Computed values

Calculations on Sc5Ga3 (P63/mcm, No. 193) with DFT-PBE yield a mass per unit volume of 4.25 g/cc, an energy above the lowest-energy combination of other phases of 18 meV per atom, a cohesive energy of the solid of 4.08 eV/atom and a N(EF) of 1.29 per eV per atom.
With DFT-r2SCAN, we obtain for He2MnMoF6 (Fm-3m, No. 225) a mass per unit volume of 3.39 g/cc and a cohesive energy of the solid of 3.63 eV/atom.
Calculations on Zr3GeO8 (P-43m, No. 215) with DFT-r2SCAN yield a mass per unit volume of 6.06 g/cc, an energy above the lowest-energy combination of other phases of -3 meV per atom and a cohesive energy of the solid of 6.91 eV/atom.
Calculations on LaBiTe (P4/nmm) with DFT-r2SCAN yield a mass per unit volume of 7.96 g/cc, an energy above the lowest-energy combination of other phases of -78 meV per atom, a cohesive energy of the solid of 4.25 eV/atom and a N(EF) of 0.11 per eV per atom.
In experiments on Co(OH)3 (phase not stated), the density is 4.46 g/cm³. Calculations on Co(OH)3 (Cm, No. 8) with r²SCAN+U+rVV10 yield a mass per unit volume of 3.83 g/cc and an energy above the lowest-energy combination of other phases of 2 meV per atom.
With DFT-r2SCAN, we obtain for Ba2NF (I41/amd, No. 141) a mass per unit volume of 5.51 g/cc, an energy above the lowest-energy combination of other phases of 42 meV per atom and a cohesive energy of the solid of 4.35 eV/atom.
Calculations on CoIn3 (P42/mnm, No. 136) with DFT-PBE yield a mass per unit volume of 7.89 g/cc, an energy above the lowest-energy combination of other phases of -20 meV per atom, a cohesive energy of the solid of 3.01 eV/atom and a N(EF) of 0.28 per eV per atom.
Calculations on K3Ru4P5 (C2/m, No. 12) with r²SCAN+rVV10 yield a mass per unit volume of 4.39 g/cc, a cohesive energy of the solid of 4.59 eV/atom and a N(EF) of 0.274 per eV per atom.
Calculations on Eu2ZrNb2O10 (I41/a, No. 88) with DFT-r2SCAN yield a mass per unit volume of 6.59 g/cc, an energy above the lowest-energy combination of other phases of 23 meV per atom and a cohesive energy of the solid of 6.67 eV/atom.
With DFT-r2SCAN, we obtain for Pt5AlP (P4/mmm, No. 123) a mass per unit volume of 16.39 g/cc, an energy above the lowest-energy combination of other phases of -31 meV per atom, a cohesive energy of the solid of 5.72 eV/atom and a N(EF) of 0.12 per eV per atom.
With DFT-r2SCAN, we obtain for TlCuMnF6 (C2/c) a mass per unit volume of 5.29 g/cc, an energy above the lowest-energy combination of other phases of 22 meV per atom and a cohesive energy of the solid of 3.94 eV/atom.
With DFT-r2SCAN, we obtain for NaSr2Ni2N3 (I4/mmm, No. 139) a mass per unit volume of 4.33 g/cc, an energy above the lowest-energy combination of other phases of 86 meV per atom and a cohesive energy of the solid of 3.98 eV/atom.
Calculations on wolframite-type scandium tantalate with DFT-PBEsol yield a mass per unit volume of 6.917 g/cc, a mean nearest-neighbor separation of 1.955 Å, an a-axis length of 4.804 Å, a unit-cell edge length b of 5.679 Å, a c-axis lattice parameter of 5.104 Å and a cell angle beta (conventional cell) of 91.44 °.
Calculations on KSbCl4 (P2/c) with r²SCAN+rVV10 yield a mass per unit volume of 2.87 g/cc, an energy above the lowest-energy combination of other phases of 22 meV per atom and a cohesive energy of the solid of 3.00 eV/atom.
In the lab, AlO(OH) (diaspore, Pnma) shows a density of 3.4 g/cm³ (specific gravity). With r²SCAN+D4, we obtain for AlO(OH) (Cmc21) a mass per unit volume of 3.15 g/cc and an energy above the lowest-energy combination of other phases of 12 meV per atom.
Calculations on Ra2ScNbO6 (Amm2, No. 38) with DFT-r2SCAN yield a mass per unit volume of 7.70 g/cc and a cohesive energy of the solid of 6.32 eV/atom.
Calculations on NiMnFe3VO8 (P-1, No. 2) with r²SCAN+U yield a mass per unit volume of 5.15 g/cc.
Calculations on Ca4LaO(BO3)3 (Cm) with DFT-r2SCAN yield a mass per unit volume of 3.51 g/cc, an energy above the lowest-energy combination of other phases of 1 meV per atom and a cohesive energy of the solid of 6.51 eV/atom.
Calculations on MgNi3B2 (P6422, No. 181) with DFT-r2SCAN yield a mass per unit volume of 6.26 g/cc, an energy above the lowest-energy combination of other phases of -118 meV per atom, a cohesive energy of the solid of 5.07 eV/atom and a N(EF) of 0.21 per eV per atom.
As measured, MoS2 (R3m) has a density of 5.0098 g/cm³ (3R, single crystal). With r²SCAN+D4, we obtain for 3R-molybdenum disulfide (R3m, No. 160) a mass per unit volume of 4.89 g/cc and an energy above the lowest-energy combination of other phases of -256 meV per atom.
With DFT-PBE, we obtain for LiFeCrF6 (P42nm, No. 102) a mass per unit volume of 3.68 g/cc, an energy above the lowest-energy combination of other phases of 12 meV per atom and a cohesive energy of the solid of 4.45 eV/atom.
Calculations on InGeTe3 (R-3) with r²SCAN+rVV10 yield a mass per unit volume of 5.95 g/cc, an energy above the lowest-energy combination of other phases of -28 meV per atom and a cohesive energy of the solid of 3.11 eV/atom.
With DFT-r2SCAN, we obtain for Gd2WO6 (P2/c, No. 13) a mass per unit volume of 8.25 g/cc and a cohesive energy of the solid of 6.90 eV/atom.
Calculations on Ba2Ca(BO3)2 (R-3m, No. 166) with DFT-r2SCAN yield a mass per unit volume of 4.72 g/cc and a cohesive energy of the solid of 6.33 eV/atom.
With DFT-r2SCAN, we obtain for FePtCu (Imm2, No. 44) a mass per unit volume of 13.24 g/cc, an energy above the lowest-energy combination of other phases of 24 meV per atom, a cohesive energy of the solid of 4.96 eV/atom and a N(EF) of 0.48 per eV per atom.
With r²SCAN+D4, we obtain for hexagonal lutetium hydroxide a mass per unit volume of 6.61 g/cc and an energy above the lowest-energy combination of other phases of 5 meV per atom.
In the lab, TaN (hexagonal, P-62m) shows a density of 14.36 g/cm³ (theoretical (X-ray) density) and a cohesive energy of 7.8 eV per atom (atomization enthalpy at 298 K, thermochemical cycle). Calculations on TaN (C2/m) (no spin) with DFT-r2SCAN yield a mass per unit volume of 13.56 g/cc, a cohesive energy of the solid of 7.60 eV/atom and a N(EF) of 0.229 per eV per atom.
With DFT-r2SCAN, we obtain for YPt2B (P6222, No. 180) a mass per unit volume of 12.50 g/cc, an energy above the lowest-energy combination of other phases of -83 meV per atom, a cohesive energy of the solid of 6.52 eV/atom and a N(EF) of 0.20 per eV per atom.
Calculations on Ca2MnSb2 (Ibam, No. 72) with DFT-r2SCAN yield a mass per unit volume of 4.36 g/cc and a cohesive energy of the solid of 3.47 eV/atom.
With DFT-r2SCAN, we obtain for Li6Mn5O8 (C2, No. 5) a mass per unit volume of 3.69 g/cc, an energy above the lowest-energy combination of other phases of 36 meV per atom and a cohesive energy of the solid of 4.47 eV/atom.
Calculations on Ni2GaAlSi (P3m1, No. 156) with DFT-r2SCAN yield a mass per unit volume of 6.22 g/cc, an energy above the lowest-energy combination of other phases of 12 meV per atom, a cohesive energy of the solid of 4.58 eV/atom and a N(EF) of 0.24 per eV per atom.
Calculations on KBr3 (potassium tribromide) (Pnma, No. 62) with r²SCAN+rVV10 yield a mass per unit volume of 3.67 g/cc, an energy above the lowest-energy combination of other phases of -43 meV per atom and a cohesive energy of the solid of 2.38 eV/atom.